DFT (r2SCAN) gives AuGaS2 (Pc, #7) an Au 5d orbital occupancy per atom of 9.6, a centroid of the occupied Au 5d PDOS (E_VBM = 0) of -3.00 eV, a Ga 4s orbital occupancy per atom of 1.0, a centroid of the occupied Ga 4s PDOS (E_VBM = 0) of -8.30 eV, a Ga 4p orbital occupancy per atom of 1.6 and a S 3p orbital occupancy per atom of 4.6. DFT (r2SCAN) predicts that CuCoOS (P21/m, #11) has a Cu 3d orbital occupancy per atom of 9.2, a Cu 3d-band center vs. E_F (occupied states) of -2.79 eV, a Co 3d orbital occupancy per atom of 7.5, a Co 3d-band center vs. E_F (occupied states) of -2.71 eV, an O 2p orbital occupancy per atom of 5.1 and an O 2p-band center vs. E_F (occupied states) of -4.43 eV. DFT (r2SCAN) predicts that Zr5AlSb3 (P63/mcm, #193) has a Sb 5p orbital occupancy per atom of 3.5 and a Sb 5p-band center vs. E_F (occupied states) of -3.83 eV. DFT (r2SCAN) gives La2Al3Si2 (C2/m, #12) a Si 3p orbital occupancy per atom of 2.8 and a Si 3p-band center vs. E_F (occupied states) of -3.14 eV. DFT (r2SCAN) predicts that Y4AsP2 (Cmcm, #63) has an Y 4d orbital occupancy per atom of 2.1, an As 4s orbital occupancy per atom of 1.5, an As 4s-band center vs. E_F (occupied states) of -11.12 eV, an As 4p orbital occupancy per atom of 4.0, an As 4p-band center vs. E_F (occupied states) of -3.08 eV and a P 3p orbital occupancy per atom of 3.9. DFT (r2SCAN) predicts that Y2Ni3IrAs4 (P-4m2, #115) has an Y 4d orbital occupancy per atom of 2.2, an Y 4d-band center vs. E_F (occupied states) of -3.33 eV, a Ni 3d orbital occupancy per atom of 8.9, a Ni 3d-band center vs. E_F (occupied states) of -2.50 eV, an Ir 5d orbital occupancy per atom of 8.0 and an Ir 5d-band center vs. E_F (occupied states) of -3.32 eV. r²SCAN+rVV10 gives K2SeI6 (I4/m, #87) a K 3p orbital occupancy per atom of 6.0, a centroid of the occupied K 3p PDOS (E_VBM = 0) of -13.07 eV, a Se 4p orbital occupancy per atom of 3.6, an I 5p orbital occupancy per atom of 5.3 and a centroid of the occupied I 5p PDOS (E_VBM = 0) of -1.32 eV. DFT (r2SCAN) predicts that CsAu(SO4)2 (P21/c, #14) has a Cs 5p orbital occupancy per atom of 6.0, a centroid of the occupied Cs 5p PDOS (E_VBM = 0) of -5.18 eV, an Au 5d orbital occupancy per atom of 8.9, a centroid of the occupied Au 5d PDOS (E_VBM = 0) of -3.30 eV, a S 3p orbital occupancy per atom of 1.3 and a centroid of the occupied S 3p PDOS (E_VBM = 0) of -6.01 eV. DFT (r2SCAN) predicts that Ni3Ir2Ga3 (Cmmm, #65) has a Ni 3d orbital occupancy per atom of 8.8, a Ni 3d-band center vs. E_F (occupied states) of -1.77 eV, an Ir 5d orbital occupancy per atom of 8.1, an Ir 5d-band center vs. E_F (occupied states) of -3.14 eV, a Ga 4s orbital occupancy per atom of 1.1 and a Ga 4s-band center vs. E_F (occupied states) of -7.76 eV. DFT (r2SCAN) gives Pb8Zr5Ti3O24 (Pm) a Pb 6s orbital occupancy per atom of 1.8, a centroid of the occupied Pb 6s PDOS (E_VBM = 0) of -5.60 eV, a Pb 6p orbital occupancy per atom of 0.9, a centroid of the occupied Pb 6p PDOS (E_VBM = 0) of -3.10 eV, a Zr 4d orbital occupancy per atom of 1.8 and a centroid of the occupied Zr 4d PDOS (E_VBM = 0) of -3.44 eV. DFT (r2SCAN) gives Ca5InSn4 (P4/mmm, #123) a Sn 5p orbital occupancy per atom of 3.5 and a Sn 5p-band center vs. E_F (occupied states) of -2.04 eV. DFT (r2SCAN) predicts that AgS2O6F2 (silver(II) fluorosulfate) (P21/c, #14) has an Ag 4d orbital occupancy per atom of 9.4, a centroid of the occupied Ag 4d PDOS (E_VBM = 0) of -2.47 eV, a S 3p orbital occupancy per atom of 1.3, a centroid of the occupied S 3p PDOS (E_VBM = 0) of -6.76 eV, an O 2p orbital occupancy per atom of 4.8 and a centroid of the occupied O 2p PDOS (E_VBM = 0) of -3.48 eV. DFT (r2SCAN) gives LiCe2GaS5 (Cmc21, #36) a S 3p orbital occupancy per atom of 4.7 and a centroid of the occupied S 3p PDOS (E_VBM = 0) of -3.20 eV. DFT (r2SCAN) predicts that CaYB12 (Fm-3m, #225) has an Y 4d orbital occupancy per atom of 1.6, an Y 4d-band center vs. E_F (occupied states) of -4.44 eV, a B 2p orbital occupancy per atom of 2.5 and a B 2p-band center vs. E_F (occupied states) of -5.76 eV. DFT (r2SCAN) gives La2AuSn3 (Fmmm, #69) a La 5d orbital occupancy per atom of 2.2, a La 5d-band center vs. E_F (occupied states) of -2.09 eV, a La 4f orbital occupancy per atom of 0.1, a La 4f-band center vs. E_F (occupied states) of -1.67 eV, an Au 5d orbital occupancy per atom of 9.6 and an Au 5d-band center vs. E_F (occupied states) of -5.16 eV. r²SCAN+rVV10 predicts that C11H20Cl3GaN2 (P-1) has a N 2p orbital occupancy per atom of 3.2, a centroid of the occupied N 2p PDOS (E_VBM = 0) of -5.85 eV, a H 1s orbital occupancy per atom of 0.7, a centroid of the occupied H 1s PDOS (E_VBM = 0) of -4.58 eV, a Ga 4s orbital occupancy per atom of 0.8 and a centroid of the occupied Ga 4s PDOS (E_VBM = 0) of -8.07 eV. r²SCAN+U predicts that K4NpO5 (P-1, #2) has an O 2p orbital occupancy per atom of 4.8 and a centroid of the occupied O 2p PDOS (E_VBM = 0) of -1.49 eV. DFT (r2SCAN) gives SrV2O6 (strontium metavanadate) (C222, #21) a V 3d orbital occupancy per atom of 2.9, a centroid of the occupied V 3d PDOS (E_VBM = 0) of -2.90 eV, an O 2p orbital occupancy per atom of 4.8 and a centroid of the occupied O 2p PDOS (E_VBM = 0) of -1.87 eV. DFT (r2SCAN) gives NdNiGa (Pnma) a Nd 5d orbital occupancy per atom of 2.4, a Nd 5d-band center vs. E_F (occupied states) of -2.24 eV, a Ni 3d orbital occupancy per atom of 8.8, a Ni 3d-band center vs. E_F (occupied states) of -1.86 eV, a Ga 4s orbital occupancy per atom of 1.2 and a Ga 4s-band center vs. E_F (occupied states) of -6.59 eV. DFT (r2SCAN) gives Y6SbAs2S3 (C2/m) an Y 4d orbital occupancy per atom of 2.1, a Sb 5s orbital occupancy per atom of 1.4, a Sb 5s-band center vs. E_F (occupied states) of -9.95 eV, a Sb 5p orbital occupancy per atom of 3.9, a Sb 5p-band center vs. E_F (occupied states) of -2.91 eV and an As 4s orbital occupancy per atom of 1.5. DFT (r2SCAN) gives Sr2AcTaO6 (P21/c) an Ac 6d orbital occupancy per atom of 1.2, a centroid of the occupied Ac 6d PDOS (E_VBM = 0) of -2.24 eV, an Ac 5f orbital occupancy per atom of 0.5, a centroid of the occupied Ac 5f PDOS (E_VBM = 0) of -1.60 eV, a Ta 5d orbital occupancy per atom of 2.4 and a centroid of the occupied Ta 5d PDOS (E_VBM = 0) of -3.13 eV. DFT (r2SCAN) gives Sr2Pt4Al3Sn (P-4m2, #115) a Sn 5p orbital occupancy per atom of 2.9 and a Sn 5p-band center vs. E_F (occupied states) of -3.47 eV. DFT (r2SCAN) predicts that KLuBeF6 (P21/m, #11) has a K 3p orbital occupancy per atom of 6.0, a centroid of the occupied K 3p PDOS (E_VBM = 0) of -9.72 eV, a Lu 5d orbital occupancy per atom of 1.0, a centroid of the occupied Lu 5d PDOS (E_VBM = 0) of -2.82 eV, a Lu 4f orbital occupancy per atom of 14 and a centroid of the occupied Lu 4f PDOS (E_VBM = 0) of -0.25 eV. DFT (r2SCAN) predicts that NiScS2 (P3m1, #156) has a Ni 3d orbital occupancy per atom of 8.8, a Ni 3d-band center vs. E_F (occupied states) of -1.84 eV, a Sc 3d orbital occupancy per atom of 1.8, a S 3p orbital occupancy per atom of 4.8 and a S 3p-band center vs. E_F (occupied states) of -4.08 eV. DFT (r2SCAN) predicts that Cs2Sr(CO3)2 (R-3m) has a Cs 5p orbital occupancy per atom of 5.9, a centroid of the occupied Cs 5p PDOS (E_VBM = 0) of -7.00 eV, a C 2p orbital occupancy per atom of 1.4, a centroid of the occupied C 2p PDOS (E_VBM = 0) of -5.69 eV, an O 2p orbital occupancy per atom of 4.9 and a centroid of the occupied O 2p PDOS (E_VBM = 0) of -2.91 eV. DFT (r2SCAN) predicts that BiP5O14 (Pnma) has an O 2p orbital occupancy per atom of 5.0 and a centroid of the occupied O 2p PDOS (E_VBM = 0) of -2.93 eV. r²SCAN+U gives CsPu(SO4)2 (R-3, #148) a Cs 5p orbital occupancy per atom of 6.0, a centroid of the occupied Cs 5p PDOS (E_VBM = 0) of -7.24 eV, a Pu 6d orbital occupancy per atom of 1.1, a centroid of the occupied Pu 6d PDOS (E_VBM = 0) of -6.12 eV, a Pu 5f orbital occupancy per atom of 5.2 and a centroid of the occupied Pu 5f PDOS (E_VBM = 0) of -0.49 eV. r²SCAN+rVV10 gives GaGeSe3 (P-31m) a Ga 4s orbital occupancy per atom of 1.1, a centroid of the occupied Ga 4s PDOS (E_VBM = 0) of -6.45 eV, a Ga 4p orbital occupancy per atom of 1.7, a Ge 4s orbital occupancy per atom of 1.3, a centroid of the occupied Ge 4s PDOS (E_VBM = 0) of -9.21 eV and a Ge 4p orbital occupancy per atom of 2.4. r²SCAN+rVV10 gives K2PbThS4 (P2/m, #10) a K 3p orbital occupancy per atom of 6.0, a centroid of the occupied K 3p PDOS (E_VBM = 0) of -13.31 eV, a Pb 6s orbital occupancy per atom of 1.9, a centroid of the occupied Pb 6s PDOS (E_VBM = 0) of -6.38 eV, a Pb 6p orbital occupancy per atom of 1.5 and a Th 6d orbital occupancy per atom of 2.2. r²SCAN+rVV10 gives Ba3AsS (P21/m, #11) a S 3p orbital occupancy per atom of 5.5 and a S 3p-band center vs. E_F (occupied states) of -3.49 eV. DFT (r2SCAN) predicts that Y4AsSe3 (I4/mmm, #139) has an Y 4d orbital occupancy per atom of 2.1, an As 4s orbital occupancy per atom of 1.5, an As 4s-band center vs. E_F (occupied states) of -11.70 eV, an As 4p orbital occupancy per atom of 3.9, an As 4p-band center vs. E_F (occupied states) of -3.55 eV and a Se 4p orbital occupancy per atom of 4.6. DFT (r2SCAN) predicts that Pb7Cl2F12 (P-6, #174) has a Pb 6s orbital occupancy per atom of 1.9, a centroid of the occupied Pb 6s PDOS (E_VBM = 0) of -4.72 eV, a Pb 6p orbital occupancy per atom of 0.7, a centroid of the occupied Pb 6p PDOS (E_VBM = 0) of -3.35 eV, a Cl 3p orbital occupancy per atom of 5.5 and a centroid of the occupied Cl 3p PDOS (E_VBM = 0) of -1.20 eV.